DFT results

r2SCAN+rVV10 run on Tl5AtBr8 (I-4, tetragonal) finished: unit cell volume (Z = 2) = 950.0 Å³
HSEsol run on PbMg8Hg3Se12 (P1, triclinic) finished: unit cell volume = 656.4 Å³, number of formula units Z = 1
r²SCAN run on MnCo2Cu2Be2Ga (P4/mmm, tetragonal) finished: unit cell volume (Z = 1) = 85.60 Å³
r²SCAN run on Au4Cu3In (I4/mmm, tetragonal) finished: unit cell volume = 252.1 Å³, number of atoms in the cell = 16, volume per atom = 15.76 Å³
PBEsol run on zircon thorium germanate finished: unit cell volume (Z = 4) = 342.1 Å³, volume per atom = 14.25 Å³
PBE run on zinc-blende tin carbide (F-43m, cubic) finished: unit cell volume = 131.0 Å³, number of formula units Z = 4
PET-OMat-S (machine-learned potential) run on InAl3GaSb5 (Pm, monoclinic) finished: unit cell volume = 627.8 Å³, number of atoms in the cell = 20
r²SCAN run on Zr4CdAg (P4/mmm) finished: unit cell volume = 131.1 Å³, number of atoms in the cell = 6
r²SCAN run on HoZnIn (P6_3/mmc, hexagonal) finished: unit cell volume = 132.6 Å³, number of atoms in the cell = 6, volume per atom = 22.10 Å³
PBEsol run on Mg4Nb4FeRu3Ni4 (P-43m, cubic) finished: unit cell volume (Z = 1) = 226.4 Å³, volume per atom = 14.15 Å³
HSE06 run on LiSb(BO3)2 (R-3, rhombohedral) finished: unit cell volume (hexagonal axes, 30 atoms) = 290.4 Å³
PET-MAD-S 1.6 (machine-learned potential) run on lead sulfite (P2_1/m, monoclinic) finished: unit cell volume (Z = 2) = 147.7 Å³
PBEsol run on LiMg2InSe4 (Ama2) finished: unit cell volume = 830.6 Å³, number of atoms in the cell = 32
r2SCAN+U run on BaRuF5 (P2_12_12_1, orthorhombic) finished: unit cell volume (Z = 4) = 401.5 Å³
PET-OMat-S+D3(BJ) (machine-learned potential) run on Au2SiSe3 (Cc, monoclinic) finished: unit cell volume (Z = 4) = 552.9 Å³, volume per atom = 23.04 Å³
r2SCAN+U run on MgCd2FeSn2O8 (Pmc2_1, orthorhombic) finished: unit cell volume = 324.0 Å³, number of formula units Z = 2